Calculated properties

## Ba2MgIn4Al3 (space group P-4m2)
r²SCAN results
Al 3p electron count per atom (filled states): 2.4
barycentre of the filled part of the Al 3p band referenced to the Fermi energy: -2.83 eV

## Sr2Ge3O8 (space group C2/m), native O interstitial, in the growth that favours it most
r2SCAN with HSE06 band edges results
E_form (E_F at midgap): 2.00 eV

## AlN, native N interstitial adjacent to a native N interstitial
r²SCAN results
remark: the host may rearrange around N_i–N_i(-4); N_i–N_i(-4) may not be converged
metastable (-3/-4) level relative to the valence band maximum: 4.01 eV

## CsAgSnF6 (space group P312)
r2SCAN shifted to the HSE06 gap results
static refractive index n(0): 1.42
optical permittivity ε_opt: 2.02
refractive index at a wavelength of 589 nm: 1.43
long-wavelength Δn: 0.008
double refraction for 589 nm light: 0.008
reciprocal dispersive power: 72